DFT results

[r²SCAN+rVV10] non-crystalline Hf₀.₄₅Zr₀.₂₃Si₀.₁₈Al₀.₁₄O₁.₃₃₃N₀.₃₉₈ (remark: a learned potential made the glass; this method failed its lab check; its conductivities tend to be low): Allen–Feldman κ at 600 K = 0.963 W m-1 K-1
[r²SCAN+rVV10] non-crystalline (In₂O₃)₀.₃₅₄(Ga₂O₃)₀.₁₈₅(ZnO)₀.₃₀₈(SnO₂)₀.₁₅₄ (remark: a learned potential made the glass; this method failed its lab check; its conductivities tend to be low): Allen–Feldman κ at 600 K = 0.872 W m-1 K-1
[r²SCAN+rVV10] non-crystalline (SnO₂)₀.₅₈(ZnO)₀.₄₂ (remark: a learned potential made the glass; this method failed its lab check; its conductivities tend to be low): Allen–Feldman κ at 600 K = 0.948 W m-1 K-1
[r²SCAN+rVV10] amorphous Sn72In28 oxide (remark: a learned potential made the glass; this method failed its lab check; its conductivities tend to be low): Allen–Feldman κ at 600 K = 0.932 W m-1 K-1
[r²SCAN+rVV10] non-crystalline Sb₁₀Te₇₅Se₁₅ (remark: a learned potential made the glass; this method failed its lab check; its conductivities tend to be low): Allen–Feldman κ at 100 K = 0.140 W m-1 K-1, Allen–Feldman κ at 150 K = 0.145 W m-1 K-1, Allen–Feldman κ at 200 K = 0.147 W m-1 K-1, Allen–Feldman κ at 250 K = 0.148 W m-1 K-1, Allen–Feldman κ at 400 K = 0.149 W m-1 K-1, Allen–Feldman κ at 500 K = 0.149 W m-1 K-1
[r²SCAN+rVV10] amorphous Al61Mg23Ca16 oxynitride with 47% N (remark: a learned potential made the glass; this method failed its lab check; its conductivities tend to be low): Allen–Feldman κ at 100 K = 0.537 W m-1 K-1, Allen–Feldman κ at 150 K = 0.829 W m-1 K-1, Allen–Feldman κ at 200 K = 1.04 W m-1 K-1, Allen–Feldman κ at 250 K = 1.19 W m-1 K-1, Allen–Feldman κ at 400 K = 1.43 W m-1 K-1, Allen–Feldman κ at 500 K = 1.51 W m-1 K-1
[r²SCAN+rVV10] non-crystalline Ge₃₂Te₃₃Se₃₅ (remark: a learned potential made the glass; this method failed its lab check; its conductivities tend to be low): Allen–Feldman κ at 600 K = 0.134 W m-1 K-1
[r²SCAN+rVV10] non-crystalline Ge₅Sb₃₄Se₅₆S₅ (remark: a learned potential made the glass; this method failed its lab check; its conductivities tend to be low): Allen–Feldman κ at 600 K = 0.169 W m-1 K-1